Simulation summary

ZrFeNi4 [F-43m], Pt-for-Ni substitution, 1 of 16 replaced by r²SCAN+rVV10 => N(E) within ~0.4 eV of EF 0.829 states/eV per atom, spin polarization around the Fermi energy -53.93 %, net spin magnetisation per cell 16.5 μB, max. atomic spin moment ms 3.211 μB
BaPd6In12 [R-3m] by DFT (r2SCAN) => magnitude of the Pd quadrupole coupling constant 12.1 MHz, highest nuclear quadrupole resonance frequency of palladium 3.47 MHz
cubic Cu3Au(110) on a cubic CeO2(110) substrate by r²SCAN+rVV10 (remark: this method failed a lab check: work of separation) => ideal work of separation 2.06 J m-2
Pd3In [Pmmn], Hg substituting for In, 1 in 8 by DFT (r2SCAN) => lattice constant a 4.617 Å, lattice parameter b 5.816 Å, c lattice constant 4.771 Å, mean distance between the dopant and its 12 nearest neighbours 2.847 Å, atomic volume change ΔΩ/Ω0 0.140 %
MnAlSiO5 [Pnnm] by r²SCAN + SOC => MAE per unit volume 0.65 MJ/m³, magnetic anisotropy energy (MAE) 0.37 meV per magnetic atom
Ag2Cr3NbS8 [P1] by DFT (r2SCAN) => net spin moment 0.0 Bohr magnetons per atom
Ti2Ni2RhIrAl2 [P-4m2] by DFT (r2SCAN) => per-atom electron population of the occupied Ir(5d) states 8.1, Ir 5d-band center vs. VBM (occupied states) -3.73 eV, per-atom electron population of the occupied Al(3p) states 2.5, Al 3p-band center vs. VBM (occupied states) -3.83 eV
C2H4N6O [Pnn2] by r²SCAN+rVV10 => per-atom electron population of the occupied C(2p) states 2.0, C 2p-band center vs. VBM (occupied states) -6.40 eV, per-atom electron population of the occupied H(1s) states 0.5, H 1s-band center vs. VBM (occupied states) -7.63 eV, per-atom electron population of the occupied O(2p) states 4.6, O 2p-band center vs. VBM (occupied states) -3.45 eV
MnGa [P2_13], at 10 gigapascals by DFT (LDA) => N(E) within ~0.2 eV of EF 0.936 states/eV per atom, spin polarization around the Fermi energy -24.64 %, max. atomic spin moment ms 2.025 μB
SnGe2Te3 [P3m1], sheet, 2 layers by DFT (LDA) => energy of cleavage 1.0 J m-2
amorphous Al–N–O (42.9 at.% Al, 14.3 at.% N and 42.9 at.% O), N self-interstitial by hybrid DFT (HSE06) (remark: this method missed its lab check in oxides; a learned potential made the glass) => trap level σ over sites (vertical transition +1 → 0, energies from Ev) 0.55 eV, trap level σ over sites (vertical transition 0 → +1, energies from Ev) 0.37 eV, trap level σ over sites (vertical transition 0 → -1, energies from Ev) 0.38 eV, trap level σ over sites (vertical transition -1 → 0, energies from Ev) 0.35 eV, trap level σ over sites (vertical transition -2 → -1, energies from Ev) 0.46 eV, trap level σ over sites (vertical transition -3 → -2, energies from Ev) 0.47 eV
SrSnS2 [P2_1/c], (100) slab, terminated by S over Sn and S, from the bulk band edges by hybrid DFT (HSE06) => surface IP 5.7 eV